Calculated properties

formula, space group, method, result
Sc6PdAs2Se3, "C2/m, No. 12", r²SCAN, electric field gradient (EFG) Vzz at arsenic nuclei -0.54 ×10²¹ V/m²; As quadrupolar asymmetry parameter ηQ 0.95; modulus of the arsenic nuclear quadrupole coupling e²Qq/h 4.04 MHz; max. NQR freq. (As) 2.30 MHz
Sb2Te2Se(0001)/MgTiO3(0001) junction, -, r2SCAN+rVV10, work of separation (WoS) 0.38 J m-2; minimum atom–atom distance between film and substrate 3.06 Å; interface dipole potential step ΔV -0.25 eV
RbTl2CrBr6, R-3, r2SCAN+U+rVV10, enthalpy of formation -1.15 eV per atom
C30H18F12N6P2RhS6, "C2/m, No. 12", r2SCAN+rVV10, net magnetization 0.014 T